DFT results

[r2SCAN0] BiAl(BO3)2 (space group C2): E_form = -2.48 eV/atom
[r2SCAN+U shifted to the HSE06 gap] Zn2NiAsO6 (space group C2/c): calculated energy difference ΔE (absorption onset minus band gap) = 0.10 eV, direct absorption onset at α = 10 μm⁻¹ = 2.82 eV, optical absorption coefficient for vertical transitions at a wavelength of 589 nm = 0.00 per μm, limiting efficiency of a 0.5-micrometre-thick solar cell based on the direct absorption spectrum = 8.1 %
[r²SCAN] G-phase MnAl12, at 300 K: median mean free path (MFP) of heat-conducting phonons = 12 nm, median group velocity of heat-carrying phonons = 3.5 km/s, median relaxation time of heat-carrying phonons = 3.6 ps
[r²SCAN] EuSnTeO6 (space group P312): O 2p orbital occupancy per atom = 4.8, occupied O 2p band centre relative to E_F = -5.68 eV
[r²SCAN] Tl2SnPbSe3 (space group Cm), on the lattice of Tl2SnPbS3 (remark: without LO-TO splitting): highest phonon wavenumber at q = 0 (without LO–TO splitting) = 177 cm-1
[r2SCAN+rVV10] La3IrS2 (space group I4/mmm): V_zz(S) = -1.27 ×10²¹ V/m², S-site field-gradient asymmetry parameter = 0.00, unsigned quadrupole coupling constant (QCC) of S = 2.14 MHz, frequency of the uppermost S NQR line = 1.07 MHz
[r2SCAN+rVV10] K2MoOCl5 (space group Pnma), (011) surface, ending in KCl over Cl and OCl: outward shift δz of outer Cl atoms with respect to mid-slab = 0.04 Å, outward shift δz of outer K atoms with respect to mid-slab = -0.35 Å
[r2SCAN+U] Cu2ZnMnIn2O6 (space group Pc): calculated minimum vertical gap between the valence and conduction bands = 1.03 eV
[PBE0] baddeleyite-type HfO2, complex formed by silicon at the hafnium position and interstitial fluorine (remark: some electrons of Si_Hf–F_i(-3) may be the host's own; Si_Hf–F_i can rearrange into a lower defect): (1-/3-) defect level above the top of the valence band = 5.62 eV
[r2SCAN+rVV10] CdSbP (space group C2), at 300 K: phonon thermal conductivity along the a axis = 3.3 W/(m·K), lattice thermal conductivity along [010] = 2.2 W/(m·K), lattice part of the thermal conductivity along c = 2.5 W/(m·K)
[r2SCAN+rVV10] K2TlInBr6 (space group R3): K 3p orbital occupancy per atom = 6.0, occupied K 3p band center relative to the valence band maximum = -12.43 eV, Tl 6s orbital occupancy per atom = 1.9, occupied Tl 6s band center relative to the valence band maximum = -3.32 eV, Tl 6p orbital occupancy per atom = 0.9, In 5s orbital occupancy per atom = 0.9
[HSE06] wurtzite GaN (space group P63mc), B on Ga's site next to a vacancy of Ga (remark: B_Ga–v_Ga(+2) can rearrange into a lower defect; the host may rearrange around B_Ga–v_Ga(+2); B_Ga–v_Ga can rearrange into a lower defect; another spin is within 0.1 eV): defect magnetic moment μ in the q = +2 state = 1 Bohr magnetons